Calculated properties

Calculations on Cu4Zn2Si2Se5S3 (P1) with CHGNet 0.3.0 (machine-learned potential) yield a unit-cell volume of 328.3 Å³, a number of formula units Z of 1 and a volume per atom of 20.52 Å³.

Calculations on BSb (P42/mnm, No. 136) with hybrid DFT (HSE06) yield a unit-cell volume of 150.9 Å³ and a number of atoms in the cell of 8.

Calculations on GeSi3 (Imm2, No. 44) with DFT (PBE) yield a unit-cell volume (16 atoms) of 339.0 Å³.

With DFT (PBEsol), we obtain for Mg2Cd2ZnO5 (Cm, No. 8) a unit-cell volume of 268.2 Å³, a number of formula units Z of 2 and a volume per atom of 13.41 Å³.

Calculations on Sr3Th2ZrAs6 (C2/m, No. 12) with r2SCAN+rVV10 yield a unit-cell volume of 667.4 Å³ and a number of atoms in the cell of 24.

Calculations on KNpO3 (Pnma) with DFT (r2SCAN) yield a unit-cell volume (20 atoms) of 317.2 Å³.

With PET-OMAD-S (machine-learned potential), we obtain for zinc blende WN a unit-cell volume of 98.83 Å³, a number of formula units Z of 4 and a volume per atom of 12.35 Å³.

Calculations on NaLiTa2O6 (R3) with SevenNet-0 (machine-learned potential) yield a unit-cell volume (hexagonal axes) of 373.0 Å³, a number of formula units Z of 3 and a volume per atom of 12.43 Å³.

Calculations on ZnSeO4 (I-4) with hybrid DFT (HSE06) yield a unit-cell volume (Z = 2) of 212.0 Å³ and a volume per atom of 17.67 Å³.

Calculations on GaAl3As4 (P-43m, No. 215) with WC yield a unit-cell volume (8 atoms) of 186.5 Å³.

Calculations on CuCdAs (P63mc) with DFT (LDA) yield a unit-cell volume of 118.0 Å³ and a number of atoms in the cell of 6.

With SevenNet-l3i5 (machine-learned potential), we obtain for Ta4MoSi3 (I4/mcm, No. 140) a unit-cell volume (Z = 4) of 505.4 Å³ and a volume per atom of 15.79 Å³.

With hybrid DFT (HSE06), we obtain for ScPd2Sb (Fm-3m, No. 225) a unit-cell volume (Z = 4) of 282.1 Å³.

With AM05, we obtain for TaIrSn (F-43m) a unit-cell volume of 233.6 Å³, a number of atoms in the cell of 12 and a volume per atom of 19.46 Å³.

Calculations on matlockite-type CaFCl with r2SCAN+D3(BJ) yield a unit-cell volume of 100.9 Å³ and a number of formula units Z of 2.

Calculations on Ti2CSi (Pmc21, No. 26) with DFT (PBEsol) yield a unit-cell volume (8 atoms) of 92.84 Å³.

Calculations on KBaCu4As4 (Cmmm) with r2SCAN+rVV10 yield a unit-cell volume (Z = 2) of 383.2 Å³.

Calculations on ZrSi2-type HfGe2 with DFT (PBEsol) yield a unit-cell volume of 209.5 Å³ and a number of formula units Z of 4.

With MACE-MPA-0 (machine-learned potential), we obtain for BeOs2Si (Fm-3m, No. 225) a unit-cell volume (Z = 4) of 189.6 Å³ and a volume per atom of 11.85 Å³.

With DFT (r2SCAN), we obtain for Li2MnOS (I4/mmm, No. 139) a unit-cell volume (40 atoms) of 489.2 Å³.

Calculations on Pd2GeSi (Pmm2, No. 25) with MACE-MPA-0 (machine-learned potential) yield a unit-cell volume of 59.93 Å³ and a number of formula units Z of 1.

With DFT (PBEsol), we obtain for TiMoNiAu (P4mm, No. 99) a unit-cell volume of 58.24 Å³, a number of formula units Z of 1 and a volume per atom of 14.56 Å³.

With r2SCAN+U, we obtain for V(OH)F (P212121, No. 19) a unit-cell volume of 152.6 Å³ and a number of formula units Z of 4.

With PET-OMAD-S (machine-learned potential), we obtain for BaAgAuTe2 (Cmme) a unit-cell volume (20 atoms) of 576.8 Å³.

With revPBE, we obtain for C (R-3, No. 148) a unit-cell volume (hexagonal axes, 24 atoms) of 137.1 Å³.

Calculations on TaNbC2 (P-6, No. 174) with DFT (PBEsol) yield a unit-cell volume of 142.9 Å³, a number of formula units Z of 3 and a volume per atom of 11.91 Å³.

With rSCAN, we obtain for Ba3GeS4 (P4/mmm) a unit-cell volume of 242.3 Å³ and a number of formula units Z of 1.

With r2SCAN+rVV10, we obtain for NiIn36Te17Se18 (P3m1, No. 156) a unit-cell volume of 2298 Å³ and a number of formula units Z of 1.

Calculations on NpSiTe (P21/m) with DFT (r2SCAN) yield a unit-cell volume of 154.4 Å³ and a number of formula units Z of 2.

With DFT (PBEsol), we obtain for MoWO6 (P4mm, No. 99) a unit-cell volume (8 atoms) of 111.5 Å³ and a volume per atom of 13.94 Å³.

With MACE-MPA-0 (a learned potential that was trained on PBE), at its own relaxed structure and not DFT's, we obtain for alpha-GeS a unit-cell volume (8 atoms) of 175.9 Å³ and a volume per atom of 21.99 Å³.

With vdW-DF3-opt2, we obtain for KTP-type RbTiO(PO4) a unit-cell volume of 893.4 Å³ and a number of atoms in the cell of 64.